Computed values

Q: What does MS2 give for hexagonal MoP?
A: The cell volume is 28.75 Å³ and the number of atoms in the cell is 2.

Q: What does DFT (r2SCAN) give for Na2AgBiO4 [P2/c]?
A: The volume of the unit cell (Z = 2) is 215.8 Å³.

Task: estimate the hybrid DFT (HSE06) result for orthorhombic AgCNS.
Answer: unit cell volume 347.7 Å³ and number of formula units Z 4

Q: What does rev-vdW-DF2 give for Cs2Se [Fdd2]?
A: The unit cell volume is 1115 Å³ and the number of formula units Z is 8.

Q: What does hybrid DFT (HSE06) give for BrCl2Cu2HgI [P1]?
A: The volume of the unit cell (7 atoms) is 199.9 Å³.

Q: What does MACE-MPA-0 (machine-learned potential) give for Ca3LaPd4 [P4/mmm]?
A: The unit-cell volume (8 atoms) is 182.5 Å³.

Task: estimate the r²SCAN+U result for IrNiO4 [Cmmm].
Answer: unit cell volume 124.2 Å³ and number of atoms in the cell 12

Task: estimate the DFT (PBEsol) result for HN2Ti3 [R3m].
Answer: cell volume V (hexagonal axes) 169.0 Å³, number of formula units Z 3 and volume per atom 9.390 Å³

Task: estimate the DFT (PBE) result for S5TaV [I4mm].
Answer: unit cell volume 445.3 Å³ and number of formula units Z 2

Task: estimate the SevenNet-l3i5 (machine-learned potential) result for Rb5AgO2Te [P4/mmm].
Answer: cell volume 315.3 Å³ and number of formula units Z 1

Task: estimate the DFT (PBE) result for ClLi2N3 [P4_2/mmc].
Answer: cell volume V (12 atoms) 224.3 Å³

Q: What does vdW-DF2 give for ilmenite-type LiNbO3 [R-3]?
A: The unit cell volume (hexagonal axes) is 359.1 Å³ and the number of formula units Z is 6.

Q: What does OFR2 give for BaAgSn [P-6m2]?
A: The conventional cell volume (Z = 1) is 90.38 Å³.

Q: What does PET-MAD-S 1.6 (machine-learned potential) give for As4Mg2SiSn [I-4]?
A: The cell volume V is 409.3 Å³, the number of formula units Z is 2 and the volume per atom is 25.58 Å³.

Q: What does DFT (r2SCAN) give for Ag3BaCuS3 [Cmcm]?
A: The conventional cell volume is 687.0 Å³, the number of formula units Z is 4 and the volume per atom is 21.47 Å³.

Task: estimate the r²SCAN0 result for CsLiO4S [F-43m].
Answer: unit cell volume (Z = 4) 467.3 Å³